Computed values

r2SCAN meta-GGA run on WSi3C4 (space group #156) finished: formation enthalpy = -0.04 eV atom⁻¹